First-principles data

tetragonal LaRh₄Sn₆ [I4̄2m] was studied in r²SCAN, where its ħω_p (intraband, unscreened) equals 2.80 eV, its minimum unscreened plasma energy over polarizations equals 1.87 eV, its energy of the lowest-lying plasmon equals 14.62 eV, its solar-weighted absorptance of an optically thick sample equals 51 %, its T_lum (film thickness 10 nm) equals 18 % and its hyperbolic bandwidth equals 0.00 eV.
Within r²SCAN, rhombohedral CaPd₂Pt [R3̄m] is found to have a ħω_p (intraband, unscreened) of 3.22 eV, a minimum unscreened plasma energy over polarizations of 2.87 eV, an energy of the lowest-lying plasmon of 8.92 eV, a Q_LSP (−ε′/ε″) at 633 nm of 0.46, a solar-weighted absorptance of an optically thick sample of 37 % and a T_lum (film thickness 10 nm) of 26 %.